rhombohedral K3ZrBBr10 [R3m, no. 160]; DFT (r2SCAN); density ρ: 2.74 g/cm^3; energy above the lowest-energy combination of other phases: 31 meV atom⁻¹; cohesive energy of the solid: 3.35 eV per atom
FePO4 [P1]; DFT (r2SCAN); density ρ: 2.27 g/cm^3; energy above the lowest-energy combination of other phases: 31 meV atom⁻¹; cohesive energy of the solid: 5.32 eV per atom; vs lab value: FePO4 (phase not stated): density 3.04 g/cm³
tetragonal perovskite KCrF3; r²SCAN+rVV10; density ρ: 3.43 g/cm^3; cohesive energy of the solid: 4.37 eV per atom
AgMnF3 [R3m]; r²SCAN+U; density ρ: 4.80 g/cm^3; energy above the lowest-energy combination of other phases: 129 meV atom⁻¹